Simulation summary

Task: estimate the r2SCAN with HSE06 band edges result for a Co-for-Ga substitution in In3GaO6 [Ia-3, #206].
Answer: zero-phonon energy for electron capture at a centre of charge +1 1.51 eV, reorganisation energy λ for electron capture by a centre of charge +1 0.56 eV, average phonon energy for electron capture in charge state +1 64 meV and HR factor S, lower limit (e⁻ capture, charge state +1) 8.6

Q: What does r2SCAN+rVV10 give for tetragonal ZnSnP2 (100) grown on cubic CdS (100), fit 2 (remark: not checked against measurements)?
A: The valence band offset ΔEv (positive if lower in CdS) is 0.62 eV and the conduction band offset ΔEc (positive if lower in CdS) is 0.40 eV.

Task: estimate the r2SCAN+rVV10 result for IrSbTe4 [P1].
Answer: magnetization M 0.00 μ_B/atom

Task: estimate the r2SCAN+rVV10 with HSE06 band edges result for cubic CdTe (100) grown on cubic Li2AgSb (100), fit 3.
Answer: valence band offset ΔEv (positive if lower in Li2AgSb) -1.79 eV and conduction band offset ΔEc (positive if lower in Li2AgSb) -1.16 eV

Task: estimate the r2SCAN with HSE06 band edges result for Cl on O's site in Sr3B6O11F2 [P21] (site 2a at 0.05 0.48 0.45, in the growth that favours it most).
Answer: E_f(q = +1, EF = E_VBM) -0.05 eV, E_f(q = 0, EF = E_VBM) 5.15 eV and E_f(q = -1, EF = E_VBM) 9.44 eV

Q: What does r2SCAN give for Cu2HfO5 [P2_1, #4]?
A: The formation energy from the elements is -1.68 eV/atom.

Task: estimate the r2SCAN result for Nb2CoPd [P4/mmm, #123].
Answer: mean atomic volume 15.2 Å^3/atom

Q: What does r2SCAN + SOC give for n-type carriers in NbOBr3 (niobium(V) oxybromide) [P-42_1m, #113] (remark: The electrons are so heavy that they may hop rather than move in bands, which the calculation assumes)?
A: The maximum PF/τ at 300 K is 5.2 ×10¹⁰ W/(m K² s), the maximum PF/τ at 600 K is 7.8 ×10¹⁰ W/(m K² s) and the maximum PF/τ at 900 K is 10 ×10¹⁰ W/(m K² s).